Rb2Mg3SnAs4 (space group Cm, #8), 119Sn Mössbauer spectroscopy; r²SCAN+rVV10; isomeric shift of Sn referred to CaSnO3 or SnO2: 1.73 mm/s; electric quadrupole splitting at the tin nucleus: 0.76 mm/s; electric field gradient V_zz at Sn: -8.02 ×10²¹ V/m²; Sn-site field-gradient asymmetry parameter: 0.94
cadmium stannate (Cd2SnO4) (space group Pbam, #55), 119Sn Mössbauer spectroscopy; DFT-r2SCAN; isomeric shift of Sn referred to CaSnO3 or SnO2: 0.25 mm/s; electric quadrupole splitting at the tin nucleus: -0.85 mm/s; electric field gradient V_zz at Sn: 9.23 ×10²¹ V/m²; Sn-site field-gradient asymmetry parameter: 0.84
YAu4Sn (space group P6/mmm, #191), 119Sn Mössbauer spectroscopy; DFT-r2SCAN; isomeric shift of Sn referred to CaSnO3 or SnO2: 2.46 mm/s; electric quadrupole splitting at the tin nucleus: 1.79 mm/s; electric field gradient V_zz at Sn: -21.5 ×10²¹ V/m²; Sn-site field-gradient asymmetry parameter: 0.00
Mg14GaSn (space group Amm2, #38), 119Sn Mössbauer spectroscopy; DFT-r2SCAN; isomeric shift of Sn referred to CaSnO3 or SnO2: 2.27 mm/s
La3Rh2PdSn3 (space group P-62m, #189), 119Sn Mössbauer spectroscopy; DFT-r2SCAN; isomeric shift of Sn referred to CaSnO3 or SnO2: 1.86 mm/s; electric quadrupole splitting at the tin nucleus: -0.92 mm/s; electric field gradient V_zz at Sn: 11.1 ×10²¹ V/m²; Sn-site field-gradient asymmetry parameter: 0.22
ZrSnSe2 (space group R-3m, #166), 119Sn Mössbauer spectroscopy; r²SCAN+rVV10; isomeric shift of Sn referred to CaSnO3 or SnO2: 3.19 mm/s; electric quadrupole splitting at the tin nucleus: -1.15 mm/s; electric field gradient V_zz at Sn: 13.9 ×10²¹ V/m²; Sn-site field-gradient asymmetry parameter: 0.00
Mg2SnCl6 (space group P-31m, #162), 119Sn Mössbauer spectroscopy; r²SCAN+rVV10; isomeric shift of Sn referred to CaSnO3 or SnO2: 4.42 mm/s; electric quadrupole splitting at the tin nucleus: 0.07 mm/s; electric field gradient V_zz at Sn: -0.87 ×10²¹ V/m²; Sn-site field-gradient asymmetry parameter: 0.00
Sr2SnGeN (space group P21/m), 119Sn Mössbauer spectrum; r²SCAN+rVV10; isomeric shift of Sn referred to CaSnO3 or SnO2: 2.08 mm/s; electric quadrupole splitting at the tin nucleus: 1.48 mm/s; electric field gradient V_zz at Sn: -17.6 ×10²¹ V/m²; Sn-site field-gradient asymmetry parameter: 0.34
BaSn2F6 (space group C2/c), 119Sn Mössbauer spectrum; DFT-r2SCAN; isomeric shift of Sn referred to CaSnO3 or SnO2: 3.11 mm/s; electric quadrupole splitting at the tin nucleus: 2.10 mm/s; electric field gradient V_zz at Sn: -25.4 ×10²¹ V/m²; Sn-site field-gradient asymmetry parameter: 0.08
Ta6CoSn2 (space group P-62m, #189), 119Sn Mössbauer spectroscopy; DFT-r2SCAN; isomeric shift of Sn referred to CaSnO3 or SnO2: 1.51 mm/s; electric quadrupole splitting at the tin nucleus: -0.76 mm/s; electric field gradient V_zz at Sn: 9.11 ×10²¹ V/m²; Sn-site field-gradient asymmetry parameter: 0.00
SrCa2SnSe4 (space group P2/m, #10), 119Sn Mössbauer spectroscopy; r²SCAN+rVV10; isomeric shift of Sn referred to CaSnO3 or SnO2: 4.01 mm/s; electric quadrupole splitting at the tin nucleus: -0.03 mm/s; electric field gradient V_zz at Sn: 0.31 ×10²¹ V/m²; Sn-site field-gradient asymmetry parameter: 0.37
Cs3SnTe3 (space group C2/c), 119Sn Mössbauer spectrum; r²SCAN+rVV10; isomeric shift of Sn referred to CaSnO3 or SnO2: 1.88 mm/s; electric quadrupole splitting at the tin nucleus: 0.36 mm/s; electric field gradient V_zz at Sn: -4.14 ×10²¹ V/m²; Sn-site field-gradient asymmetry parameter: 0.55
SnGeSiO6 (space group P312, #149), 119Sn Mössbauer spectroscopy; DFT-r2SCAN; isomeric shift of Sn referred to CaSnO3 or SnO2: -0.02 mm/s; electric quadrupole splitting at the tin nucleus: 0.27 mm/s; electric field gradient V_zz at Sn: -3.20 ×10²¹ V/m²; Sn-site field-gradient asymmetry parameter: 0.00
Mg2Pd8Sn (space group C2/m), 119Sn Mössbauer spectrum; DFT-r2SCAN; isomeric shift of Sn referred to CaSnO3 or SnO2: 1.50 mm/s; electric quadrupole splitting at the tin nucleus: 0.55 mm/s; electric field gradient V_zz at Sn: -6.16 ×10²¹ V/m²; Sn-site field-gradient asymmetry parameter: 0.67
C18H15ISn (space group P-1, #2), 119Sn Mössbauer spectroscopy; r²SCAN+rVV10; isomeric shift of Sn referred to CaSnO3 or SnO2: 1.41 mm/s; electric quadrupole splitting at the tin nucleus: -2.65 mm/s; electric field gradient V_zz at Sn: 31.9 ×10²¹ V/m²; Sn-site field-gradient asymmetry parameter: 0.07
Cu5SnGe (space group P4/mmm, #123), 119Sn Mössbauer spectroscopy; DFT-r2SCAN; isomeric shift of Sn referred to CaSnO3 or SnO2: 1.56 mm/s; electric quadrupole splitting at the tin nucleus: 0.80 mm/s; electric field gradient V_zz at Sn: -9.70 ×10²¹ V/m²; Sn-site field-gradient asymmetry parameter: 0.00
Sc4SnAsSe2 (space group P2/m, #10), 119Sn Mössbauer spectroscopy; DFT-r2SCAN; isomeric shift of Sn referred to CaSnO3 or SnO2: 1.95 mm/s; electric quadrupole splitting at the tin nucleus: -0.30 mm/s; electric field gradient V_zz at Sn: 3.63 ×10²¹ V/m²; Sn-site field-gradient asymmetry parameter: 0.15
Pt2AgSn (space group P4/mmm, #123), 119Sn Mössbauer spectroscopy; DFT-r2SCAN; isomeric shift of Sn referred to CaSnO3 or SnO2: 1.51 mm/s; electric quadrupole splitting at the tin nucleus: 0.44 mm/s; electric field gradient V_zz at Sn: -5.32 ×10²¹ V/m²; Sn-site field-gradient asymmetry parameter: 0.00
Ba3Rh3Sn (space group Cmcm, #63), 119Sn Mössbauer spectroscopy; DFT-r2SCAN; isomeric shift of Sn referred to CaSnO3 or SnO2: 1.81 mm/s; electric quadrupole splitting at the tin nucleus: -1.20 mm/s; electric field gradient V_zz at Sn: 14.3 ×10²¹ V/m²; Sn-site field-gradient asymmetry parameter: 0.33